Computed values

Crystal; Space group; Functional; Result
Sb2AlP2As; P3m1, no. 156; r²SCAN+D4; "volume of the conventional unit cell 173.5 Å³; number of atoms in the cell 6"
MoSbI; P-6m2, no. 187; rev-vdW-DF2; "volume of the conventional unit cell 145.3 Å³; number of formula units Z 2"